ThTi2O6 (thorium titanium oxide) (space group C2/c); r2SCAN meta-GGA; distance to the convex hull 2 meV/atom; cohesive energy (E_coh) 7.21 eV atom⁻¹; mass per unit volume 6.43 g cm⁻³; energy of formation including the spin-orbit interaction -3.614 eV atom⁻¹ [expt.: density 6.462 g/cm³ (α, single crystal, from lattice constants, X-ray); ThTi2O6 (monoclinic (thorutite), C2/m): formation enthalpy -3095 kJ/mol (298 K)]
TlAlPo2 (space group I4/mcm), (100) face, 8.6 Å thick layer; HSE06 hybrid DFT; surface formation energy 0.12 J/m2